compound; symmetry; functional; result
YPb2BiO6; C2/m; DFT (r2SCAN); average distance from the Bi site to its 6 nearest neighbors 2.105 Å
MgHfRhIn; P4mm, No. 99; DFT (r2SCAN); "Hf 5d PDOS per atom integrated over occupied states 3.0; centroid of the occupied Hf 5d PDOS (EF = 0) -2.70 eV; Rh 4d PDOS per atom integrated over occupied states 8.5; centroid of the occupied Rh 4d PDOS (EF = 0) -3.12 eV; In 5s PDOS per atom integrated over occupied states 1.2; centroid of the occupied In 5s PDOS (EF = 0) -6.11 eV"